DFT results

When LaPd2VO6 (P-1) is calculated with PET-MAD, harmonic, on a structure that the potential relaxed and DFT didn't, the MLIP ratio of the top to the bottom of the first phonon gap (1 if gapless) is 1.06, the zero-point vibrational energy (ZPVE) from a machine-learning interatomic potential is 64.1 meV atom⁻¹ and the S_vib (298 K, MLIP) is 219 J/(mol K).

We ran a learned potential, harmonic, on a structure that the potential relaxed and DFT didn't on the lead iron oxide PbFe2O4 (No. 62) and found that its MLIP ratio of the top to the bottom of the first phonon gap (1 if gapless) is 1, its zero-point vibrational energy (ZPVE) from a machine-learning interatomic potential is 55.0 meV atom⁻¹ and its S_vib (298 K, MLIP) is 160.3 J/(mol K).

We ran a learned potential, harmonic, on a structure that the potential relaxed and DFT didn't on lanthanum copper oxytelluride (LaCuOTe) (No. 129) (element: Cu) and found that its MLIP ratio of the top to the bottom of the first phonon gap (1 if gapless) is 1.42, its zero-point vibrational energy (ZPVE) from a machine-learning interatomic potential is 33.2 meV atom⁻¹, its S_vib (298 K, MLIP) is 143.2 J/(mol K), its Cu phonon band center (MLIP) is 97 cm^-1 and its MLIP-predicted per-axis RMS thermal displacement of Cu atoms at 298 K is 0.150 Å.

When the barium nickel aluminum nitride Ba2NiAlN3 (No. 14) is calculated with PET-OMat, harmonic, on a structure that the potential relaxed and DFT didn't, the MLIP ratio of the top to the bottom of the first phonon gap (1 if gapless) is 1.09, the zero-point vibrational energy (ZPVE) from a machine-learning interatomic potential is 55.2 meV atom⁻¹ and the S_vib (298 K, MLIP) is 188.3 J/(mol K).

When the calcium yttrium oxide Ca2Y2O5 (No. 166) is calculated with PET-MAD, harmonic, on a structure that the potential relaxed and DFT didn't, the MLIP ratio of the top to the bottom of the first phonon gap (1 if gapless) is 1, the zero-point vibrational energy (ZPVE) from a machine-learning interatomic potential is 55.0 meV atom⁻¹ and the S_vib (298 K, MLIP) is 196.2 J/(mol K).

We ran PET-MAD, harmonic, on a structure that the potential relaxed and DFT didn't on the lanthanum palladium sulfide La2Pd2S5 (No. 84) and found that its MLIP ratio of the top to the bottom of the first phonon gap (1 if gapless) is 1.04, its zero-point vibrational energy (ZPVE) from a machine-learning interatomic potential is 35.4 meV atom⁻¹ and its S_vib (298 K, MLIP) is 288.0 J/(mol K).

When the barium titanium palladium arsenide BaTi2PdAs4 (No. 2) is calculated with a learned potential, harmonic, on a structure that the potential relaxed and DFT didn't, the MLIP ratio of the top to the bottom of the first phonon gap (1 if gapless) is 1, the zero-point vibrational energy (ZPVE) from a machine-learning interatomic potential is 29.6 meV atom⁻¹ and the S_vib (298 K, MLIP) is 276.8 J/(mol K).

When molybdenum ditelluride (MoTe2) (No. 194) (at: M) is calculated with a learned potential, harmonic, on a structure that the potential relaxed and DFT didn't, the MLIP ratio of the top to the bottom of the first phonon gap (1 if gapless) is 1.28, the zero-point vibrational energy (ZPVE) from a machine-learning interatomic potential is 29.9 meV atom⁻¹, the S_vib (298 K, MLIP) is 105.0 J/(mol K) and the MLIP minimum phonon frequency at M (imaginary modes shown as negative) is 78 cm^-1. Experiment gives it a standard entropy of 115.27 J/(mol K).

When the zirconium titanium nitride Zr2TiN4 (No. 12) is calculated with PET-MAD, harmonic, on a structure that the potential relaxed and DFT didn't, the MLIP ratio of the top to the bottom of the first phonon gap (1 if gapless) is 1, the zero-point vibrational energy (ZPVE) from a machine-learning interatomic potential is 71.9 meV atom⁻¹ and the S_vib (298 K, MLIP) is 119.7 J/(mol K).

When Bi2Ge2S5 (No. 62) is calculated with PET-MAD, harmonic, on a structure that the potential relaxed and DFT didn't, the MLIP ratio of the top to the bottom of the first phonon gap (1 if gapless) is 1, the zero-point vibrational energy (ZPVE) from a machine-learning interatomic potential is 28.9 meV atom⁻¹ and the S_vib (298 K, MLIP) is 337.5 J/(mol K).

When the strontium magnesium oxide SrMg2O3 (No. 71) is calculated with a learned potential, harmonic, on a structure that the potential relaxed and DFT didn't, the MLIP ratio of the top to the bottom of the first phonon gap (1 if gapless) is 1, the zero-point vibrational energy (ZPVE) from a machine-learning interatomic potential is 65.4 meV atom⁻¹ and the S_vib (298 K, MLIP) is 108.6 J/(mol K).

We ran PET-MAD, harmonic, on a structure that the potential relaxed and DFT didn't on Sr2Mg3O5 (Cmcm) and found that its MLIP ratio of the top to the bottom of the first phonon gap (1 if gapless) is 1, its zero-point vibrational energy (ZPVE) from a machine-learning interatomic potential is 62.5 meV atom⁻¹ and its S_vib (298 K, MLIP) is 199 J/(mol K).

We ran PET-MAD, harmonic, on a structure that the potential relaxed and DFT didn't on the Pd-Ag-Ga compound PdAgGa2 (No. 12) and found that its MLIP ratio of the top to the bottom of the first phonon gap (1 if gapless) is 1, its zero-point vibrational energy (ZPVE) from a machine-learning interatomic potential is 22.6 meV atom⁻¹ and its S_vib (298 K, MLIP) is 165.2 J/(mol K).

We ran PET-MAD, harmonic, on a structure that the potential relaxed and DFT didn't on K4BN2Cl (P21/c) and found that its MLIP ratio of the top to the bottom of the first phonon gap (1 if gapless) is 1.07, its zero-point vibrational energy (ZPVE) from a machine-learning interatomic potential is 51.2 meV atom⁻¹ and its S_vib (298 K, MLIP) is 276.8 J/(mol K).

We ran a learned potential, harmonic, on a structure that the potential relaxed and DFT didn't on Al2TiO5 (P-1) and found that its MLIP ratio of the top to the bottom of the first phonon gap (1 if gapless) is 1, its zero-point vibrational energy (ZPVE) from a machine-learning interatomic potential is 87.0 meV atom⁻¹ and its S_vib (298 K, MLIP) is 102.4 J/(mol K). In experiments on Al2TiO5 (rhomb, Cmcm), the standard entropy is 109.6 J/(mol K) (298 K).

We ran PET-OMat, harmonic, on a structure that the potential relaxed and DFT didn't on the copper cobalt oxide CuCo3O4 (No. 131) and found that its MLIP ratio of the top to the bottom of the first phonon gap (1 if gapless) is 1, its zero-point vibrational energy (ZPVE) from a machine-learning interatomic potential is 54.2 meV atom⁻¹ and its S_vib (298 K, MLIP) is 188.0 J/(mol K).

When Ca2SnO4 (Pbam) is calculated with a learned potential, harmonic, on a structure that the potential relaxed and DFT didn't, the MLIP ratio of the top to the bottom of the first phonon gap (1 if gapless) is 1, the zero-point vibrational energy (ZPVE) from a machine-learning interatomic potential is 64.0 meV atom⁻¹ and the S_vib (298 K, MLIP) is 127.4 J/(mol K). When it is measured, the standard entropy is 128.3 J/(mol K) (298 K).

When SrMn(CO3)2 (R-3) is calculated with PET-OMat, harmonic, on a structure that the potential relaxed and DFT didn't, the MLIP ratio of the top to the bottom of the first phonon gap (1 if gapless) is 1.05, the zero-point vibrational energy (ZPVE) from a machine-learning interatomic potential is 95.1 meV atom⁻¹ and the S_vib (298 K, MLIP) is 201 J/(mol K).

We ran a learned potential, harmonic, on a structure that the potential relaxed and DFT didn't on Ba4SI3 (No. 166) and found that its MLIP ratio of the top to the bottom of the first phonon gap (1 if gapless) is 1.55, its zero-point vibrational energy (ZPVE) from a machine-learning interatomic potential is 17.4 meV atom⁻¹ and its S_vib (298 K, MLIP) is 387.2 J/(mol K).

We ran a learned potential, harmonic, on a structure that the potential relaxed and DFT didn't on the cesium sodium titanium sulfide CsNa3TiS4 (No. 215) and found that its MLIP ratio of the top to the bottom of the first phonon gap (1 if gapless) is 1.3, its zero-point vibrational energy (ZPVE) from a machine-learning interatomic potential is 34.4 meV atom⁻¹ and its S_vib (298 K, MLIP) is 319.5 J/(mol K).

When MnGeSi2N5 (No. 2) is calculated with PET-OMat, harmonic, on a structure that the potential relaxed and DFT didn't, the MLIP ratio of the top to the bottom of the first phonon gap (1 if gapless) is 1.06, the zero-point vibrational energy (ZPVE) from a machine-learning interatomic potential is 94.1 meV atom⁻¹ and the S_vib (298 K, MLIP) is 113.4 J/(mol K).

We ran a learned potential, harmonic, on a structure that the potential relaxed and DFT didn't on the barium niobium sulfide Ba3Nb2S7 (No. 139) and found that its MLIP ratio of the top to the bottom of the first phonon gap (1 if gapless) is 1.07, its zero-point vibrational energy (ZPVE) from a machine-learning interatomic potential is 32.9 meV atom⁻¹ and its S_vib (298 K, MLIP) is 421 J/(mol K).

We ran PET-MAD, harmonic, on a structure that the potential relaxed and DFT didn't on the silver palladium gallium oxide Ag3PdGaO4 (No. 2) and found that its MLIP ratio of the top to the bottom of the first phonon gap (1 if gapless) is 1.03, its zero-point vibrational energy (ZPVE) from a machine-learning interatomic potential is 53.6 meV atom⁻¹ and its S_vib (298 K, MLIP) is 234.9 J/(mol K).

We ran a learned potential, harmonic, on a structure that the potential relaxed and DFT didn't on LiPd2 (R-3m) and found that its MLIP ratio of the top to the bottom of the first phonon gap (1 if gapless) is 1, its zero-point vibrational energy (ZPVE) from a machine-learning interatomic potential is 39.0 meV atom⁻¹ and its S_vib (298 K, MLIP) is 89.7 J/(mol K).